{"formula": "HgLiFrSe₂", "sg": "No. 119", "xc": "GGA-PBEsol", "V/N [Å³ per atom]": 28}
{"formula": "SnIrY₂", "sg": "No. 11", "xc": "r²SCAN", "distance between the nearest yttrium and iridium atoms [angstrom]": 2.79, "distance between the nearest iridium and tin atoms [angstrom]": 2.81}
{"formula": "Fe₄N(100) [Pm3̄m] deposited on Ba₃GeO(010) [Pnma]", "xc": "r2SCAN+rVV10 with HSE06 band edges", "remark": "this method failed a lab check: a barrier's change between two metals on one substrate", "electron Schottky barrier [eV]": 0.92, "hole Schottky barrier [eV]": -0.34}
{"formula": "Ba3Ti2O7", "sg": "Fmm2", "case": "(110) surface, ending in half a plane of O over BaO, half a plane of O and Ti, from the bulk band edges", "xc": "r²SCAN", "surface ionization potential (IP) [eV]": 5.5}
{"formula": "NbGa₃Sr₃Si₂O₁₄", "sg": "No. 150", "case": "at 600 K", "xc": "r²SCAN", "frequency at 50% cumulative lattice thermal conductivity [cm⁻¹]": 56, "frequency at 90% cumulative lattice thermal conductivity [cm⁻¹]": 319}
{"formula": "β-ZrSi", "sg": "No. 63", "xc": "r²SCAN", "minimum Si–Si interatomic distance [angstrom]": 2.44, "distance between the nearest zirconium and silicon atoms [angstrom]": 2.74}
{"formula": "Tc₂P₃", "sg": "No. 12", "case": "hole transport", "xc": "r2SCAN+SOC", "remark": "The undoped crystal's own electrons and holes change the coefficient by 10 μV/K or more up to 10²¹ per cm³ at 300 K, up to 10²¹ at 600 K and up to 10²¹ at 900 K, and the second set's often at heavier doping and lower temperature too. Those values hang on the overlap, and on giving electrons and holes the same relaxation time. r2SCAN can close a real gap. HSE06 gives these bands no gap", "S (300 K, doping 1e+18 cm⁻³) [uV/K]": 7, "S (300 K, doping 1e+19 cm⁻³) [uV/K]": 7, "S (300 K, doping 1e+20 cm⁻³) [uV/K]": 8, "S (300 K, doping 1e+21 cm⁻³) [uV/K]": 8}
{"formula": "SnZrS₄", "sg": "No. 31", "case": "atomically thin sheet, 2 layers", "xc": "r2SCAN+rVV10", "cleaving energy [J m-2]": 0.3}
{"formula": "HfN(100)/ML MoS₂ contact", "xc": "r2SCAN+rVV10 with HSE06 band edges", "remark": "this method failed a lab check: a barrier's change between two contacts, against spectra", "electron Schottky barrier [eV]": 0.335, "hole Schottky barrier [eV]": 1.743}
{"formula": "TlF₄", "sg": "No. 12", "xc": "r2SCAN+rVV10", "theoretical band gap E_g [eV]": 3.0}
{"formula": "BiSb₃S₃", "sg": "No. 166", "xc": "rVV10", "heat of formation [eV per atom]": -0.3}
{"formula": "YNb₀.₇₅Ta₀.₂₅O₄", "sg": "No. 15", "case": "configurationally random alloy", "xc": "r²SCAN", "E_mix [meV atom⁻¹]": 0.2, "alloy interaction parameter [eV per shared site]": 0.008, "density [g cm⁻³]": 6.03, "excess volume relative to Vegard's law [%]": 0.0}
{"formula": "Hf6N2O", "sg": "P-31m", "xc": "r²SCAN", "DOS near E_F (about ±0.2 eV) [states/eV per atom]": 0.508}
{"formula": "Cs4RbTlBi2", "sg": "P-6m2", "xc": "r2SCAN+rVV10", "distance between the nearest rubidium and bismuth atoms [angstrom]": 3.59, "distance between the nearest thallium and bismuth atoms [angstrom]": 3.59, "minimum Cs–Cs interatomic distance [angstrom]": 3.94}
{"formula": "Mo₆NbHf", "sg": "No. 38", "xc": "r²SCAN", "remark": "metallic, and in good metals electrons carry most of the heat", "bulk/shear modulus ratio": 2.54, "longitudinal elastic wave velocity (v_l) [km s⁻¹]": 5.76, "v_t [km s⁻¹]": 2.93, "average elastic wave velocity v_m [km s⁻¹]": 3.28, "Debye temperature [K]": 384, "theoretical minimum κ_L [W m-1 K-1]": 1.0}
{"formula": "In2Al2PSb3", "sg": "R3m", "case": "-1% biaxial strain in the (0001) plane", "xc": "GGA-PBEsol", "lowest Γ-point phonon frequency excluding acoustic modes (imaginary reported as negative) [cm⁻¹]": 27.12}
{"formula": "Ir₂EuLaB₂N₂", "sg": "No. 99", "xc": "r²SCAN", "V/N [Å³ per atom]": 14}
{"formula": "Pt₃RhSc₃", "sg": "No. 148", "case": "Zr_Sc center, 3.33% Zr", "xc": "HSE", "DOS near E_F (about ±0.4 eV) [states/eV per atom]": 0.388}
{"formula": "spinel Mg₂GeO₄", "xc": "r²SCAN", "asymmetry parameter of the electric field gradient at O": 0.00, "O NQCC (absolute value) [MHz]": 6.99, "highest zero-field quadrupole resonance frequency of the O nuclei [MHz]": 2.10}
{"formula": "ZnCuSr₂O₂Se₂", "sg": "No. 156", "xc": "r²SCAN", "phonon free energy at 50 K [meV atom⁻¹]": 36, "phonon free energy at 100 K [meV atom⁻¹]": 32, "phonon free energy at 200 K [meV atom⁻¹]": 13, "phonon free energy at 298 K [meV atom⁻¹]": -17, "phonon free energy at 600 K [meV atom⁻¹]": -148, "phonon free energy at 1000 K [meV atom⁻¹]": -381}
{"formula": "Zr4RhIr2", "sg": "R-3m", "xc": "r²SCAN", "distance between the nearest zirconium and iridium atoms [angstrom]": 2.77, "distance between the nearest zirconium and rhodium atoms [angstrom]": 2.84}
{"formula": "film of InN(112̄0) [P6₃mc] on GeO₂(110) [P4₂/mnm]", "xc": "r2SCAN+rVV10", "interface separation energy [J m-2]": 1.29, "shortest interfacial contact distance [angstrom]": 2.09, "dipole-induced potential shift at the interface [eV]": -2.02}
{"formula": "B2 CaO", "xc": "the Bethe-Salpeter equation (on r2SCAN's bands)", "S_1 exciton binding energy (BSE) [eV]": 0.445, "ΔE_ST [meV]": 11.9, "oscillator strength of the first bright exciton along its strongest polarization direction [per nm³]": 3.0, "first bright exciton's total oscillator strength [per nm³]": 3.04, "energy spacing from the lowest singlet exciton (S_1) to the first nondark one [meV]": 0.000, "energy of the first bright exciton relative to the lowest singlet exciton [meV]": 0.000}
{"formula": "Na₃CrCO₇P", "sg": "No. 11", "xc": "r2SCAN+U", "magnetization M [μB per atom]": 0.0}